| formula | symmetry | case | method | remark | result |
|---|---|---|---|---|---|
| MoAm$_{2}$N$_{4}$ | Fddd | - | r2SCAN | - | energy above the ground-state hull 0.0 meV atom⁻¹; cohesive energy per atom 5.23 eV/atom; DOS at E$_{F}$ 0.53 per eV per atom; γ$_{band}$ 8.75 mJ/(mol K²); density 9.81 g/cm3; E$_{form}$ (SOC) -1.083 eV/atom |
| Ni7Cu2 | P-31m | at 12 GPa | PBEsol+DMFT | - | Sommerfeld coefficient γ 108.00 mJ/(mol K²) |
| PdLi$_{2}$H$_{2}$ | I4/mmm | - | r2SCAN | - | vibrational entropy at 50 K 7.0 J/(mol K); vibrational entropy at 100 K 22.0 J/(mol K); vibrational entropy at 200 K 56.0 J/(mol K); vibrational entropy at 298 K 85.5 J/(mol K); vibrational entropy at 600 K 152.0 J/(mol K); vibrational entropy at 1000 K 208.5 J/(mol K) |
| Mg$_{2}$AgF$_{5}$ | Cmcm | - | r2SCAN | - | vibrational entropy at 50 K 18.4 J/(mol K); vibrational entropy at 100 K 55.2 J/(mol K); vibrational entropy at 200 K 131.2 J/(mol K); vibrational entropy at 298 K 193.6 J/(mol K); vibrational entropy at 600 K 320.8 J/(mol K); vibrational entropy at 1000 K 420.0 J/(mol K) |
| CoRbH$_{3}$ | P6$_{3}$/mmc | - | r2SCAN | - | energy above the ground-state hull 0.0 meV atom⁻¹; cohesive energy per atom 2.72 eV/atom; DOS at E$_{F}$ 0.05 per eV per atom; γ$_{band}$ 0.60 mJ/(mol K²); density 3.59 g/cm3 |
| doubly substituted NiAl$_{3}$ (Ni → Fe at 2 of 8 Ni sites, Al → Ga at 2 of 24 Al sites) | - | - | r2SCAN | - | excess volume relative to the pure elements -3.44 %; formation energy -0.3329 eV/atom; energy relative to competing phases 0.0252 eV/atom |
| MnCN$_{2}$ | R-3m | - | r2SCAN | - | vibrational entropy at 50 K 3.6 J/(mol K); vibrational entropy at 100 K 16.4 J/(mol K); vibrational entropy at 200 K 46.8 J/(mol K); vibrational entropy at 298 K 72.0 J/(mol K); vibrational entropy at 600 K 125.6 J/(mol K); vibrational entropy at 1000 K 170.4 J/(mol K) |
| LiMgH3 | R-3 | - | r2SCAN, harmonic | - | r2SCAN ratio of the top to the bottom of the first phonon gap (1 if gapless) 1.51; r2SCAN-calculated energy of zero-point motion 128.1 meV atom⁻¹; vibrational contribution to the entropy at 298 K using the r²SCAN functional 52.5 J/(mol K) |
| RuErSi | Pnma | - | r2SCAN | - | energy above the ground-state hull 0.0 meV atom⁻¹; DOS at E$_{F}$ 0.73 per eV per atom; γ$_{band}$ 5.16 mJ/(mol K²); density 9.43 g/cm3 |
| SiNH glass (atomic ratio Si:N:H = 46:46:8, mass density 2.984 g cm⁻³) | - | - | r2SCAN+rVV10 | a learned potential made the glass | phonon entropy S$_{ph}$ (T = 300 K) 1.24 k_B per atom; ZPVE 116 meV atom⁻¹ |
| PtN$_{2}$ | Pa-3 | - | r2SCAN | - | C$_{V}$,m at 50 K 3.9 J/(mol K); C$_{V}$,m at 100 K 14.1 J/(mol K); C$_{V}$,m at 200 K 30.3 J/(mol K); C$_{V}$,m at 298 K 43.8 J/(mol K); C$_{V}$,m at 600 K 63.6 J/(mol K); C$_{V}$,m at 1000 K 70.5 J/(mol K) |
| ZnNiY$_{2}$ | Amm2 | - | r2SCAN, quasi-harmonic to first order, at constant pressure, with the electrons' part, if any | - | heat capacity at constant pressure at 300 K (r2SCAN) 100.4 J/(mol K) |
| ZnCu$_{2}$Zr | Fm-3m | - | PBEsol | - | lowest zone-center optical phonon frequency (negative if imaginary) 136.9 cm^-1; coefficient of linear expansion at 300 K averaged over the three principal axes 12.68 ppm/K; Grüneisen γ(300 K) 1.902; heat capacity C$_{p}$ at 300 K 98.16 J/(mol K); S(298.15 K) 143.68 J/(mol K) |
| Mg4Pd15Zn | P4/mmm | - | r2SCAN | - | energy above the ground-state hull 19 meV atom⁻¹; cohesive energy per atom 3.92 eV/atom; DOS at E$_{F}$ 0.93 per eV per atom; γ$_{band}$ 43.8 mJ/(mol K²); density 9.69 g/cm3 |
| K2PdC2 | P-3m1 | - | r2SCAN | - | vibrational entropy at 50 K 25.5 J/(mol K); vibrational entropy at 100 K 64.0 J/(mol K); vibrational entropy at 200 K 121.0 J/(mol K); vibrational entropy at 298 K 161.0 J/(mol K); vibrational entropy at 600 K 238.0 J/(mol K); vibrational entropy at 1000 K 298.0 J/(mol K) |
| Ga$_{7}$Cu$_{5}$Sr | Imm2 | - | r2SCAN | - | energy above the ground-state hull 60 meV atom⁻¹; cohesive energy per atom 3.36 eV/atom; DOS at E$_{F}$ 0.27 per eV per atom; γ$_{band}$ 8.2 mJ/(mol K²); density 7.47 g/cm3 |